{"formula": "PtInSn", "sg": "F-43m", "xc": "PET-OMAD-S (machine-learned potential)", "direction-averaged CLTE at 300 K [ppm/K]": 14.60, "Grüneisen parameter at 300 K": 2.298, "Cp at 300 K [J/(mol K)]": 75.12, "entropy at 298.15 K [J/(mol K)]": 129.18}
{"formula": "Co₄Si₃Ge₅", "sg": "P4̄3m, #215", "xc": "PET-OMAD-S (machine-learned potential)", "direction-averaged CLTE at 300 K [ppm/K]": 10.12, "Grüneisen parameter at 300 K": 1.723, "Cp at 300 K [J/(mol K)]": 276.0, "entropy at 298.15 K [J/(mol K)]": 322.9}
{"formula": "Mg₄Cu₄Sn₃Sb", "sg": "P4̄3m, #215", "xc": "DFT (PBEsol)", "direction-averaged CLTE at 300 K [ppm/K]": 15.60, "Grüneisen parameter at 300 K": 1.684, "Cp at 300 K [J/(mol K)]": 292.4, "entropy at 298.15 K [J/(mol K)]": 410.4}
{"formula": "BaSrAlNbO₆", "sg": "F4̄3m, #216", "xc": "PET-OMAD-S (machine-learned potential)", "direction-averaged CLTE at 300 K [ppm/K]": 9.084, "Grüneisen parameter at 300 K": 1.708, "Cp at 300 K [J/(mol K)]": 200.5, "entropy at 298.15 K [J/(mol K)]": 206.6}
{"formula": "Sc6BCSn2", "sg": "Fm-3m", "xc": "DFT (r2SCAN)", "direction-averaged CLTE at 300 K [ppm/K]": 8.431, "Grüneisen parameter at 300 K": 1.319, "Cp at 300 K [J/(mol K)]": 220.2, "entropy at 298.15 K [J/(mol K)]": 264.6}
{"formula": "CoSnSi", "sg": "F4̄3m, #216", "xc": "PET-OMAD-S (machine-learned potential)", "direction-averaged CLTE at 300 K [ppm/K]": 10.34, "Grüneisen parameter at 300 K": 1.777, "Cp at 300 K [J/(mol K)]": 69.72, "entropy at 298.15 K [J/(mol K)]": 87.63}
{"formula": "FeRuSi2", "sg": "P4/mmm", "xc": "DFT (PBEsol)", "direction-averaged CLTE at 300 K [ppm/K]": 8.699, "Grüneisen parameter at 300 K": 2.162, "Cp at 300 K [J/(mol K)]": 88.68, "entropy at 298.15 K [J/(mol K)]": 89.56}
{"formula": "AlP", "sg": "Cmc2₁, #36", "measured": "AlP (F-43m): standard entropy 11.3 cal/(mol K) (298 K); AlP (zinc blende, F-43m): linear thermal expansion coefficient 4.5 10⁻⁶/K; AlP (zincblende, F-43m): heat capacity 42 J/(mol K) (298.15 K)", "xc": "DFT (r2SCAN)", "direction-averaged CLTE at 300 K [ppm/K]": 2.881, "Grüneisen parameter at 300 K": 0.475, "Cp at 300 K [J/(mol K)]": 40.96, "entropy at 298.15 K [J/(mol K)]": 40.82}